Computed values

formula & space group & method & ratio of absorption cross-section to particle volume for a small sphere suspended in water at wavelengths of 400 to 700 nm [μm²/μm³] & ratio of absorption cross-section to particle volume for a small sphere suspended in water at wavelengths of 700 to 1350 nm [μm²/μm³] \\
\hline
Ni3RhAl4 & #123 & DFT (r2SCAN) & 22 & 7.2 \\